DFT results

Calculations on orthorhombic chromium(III) vanadate (space group Cmcm) with r²SCAN+U yield a cell volume V of 276.2 Å³ and a number of atoms in the cell of 24.